Computed values

Crystal & Symmetry & Method & Result \\
\hline
PdIn2 & Fm-3m & r2SCAN, harmonic & first phonon band gap edge ratio from r2SCAN (upper/lower, 1 when there is no gap) 1; r2SCAN-calculated energy of zero-point motion 20.8 meV per atom; S_vib(298 K, r2SCAN) 127.8 J/(mol K) \\
PbGaTeO6 & P-31c & r²SCAN & energy above hull (E_hull) 33 meV per atom; cohesive energy (E_coh) 4.14 eV atom⁻¹; DOS(EF) 0.24 per eV per atom; γ_bare 5.04 mJ/(mol K²); mass density 7.24 g/cm^3; ΔEf with SOC -1.324 eV atom⁻¹ \\